SnGe2Si9 (P31m) by DFT (PBEsol) → cell volume V 257.2 Å³, number of formula units Z 1
Zr6O2N5 (R-3m) by r2SCAN meta-GGA → volume of the conventional unit cell (hexagonal axes, Z = 3) 472.3 Å³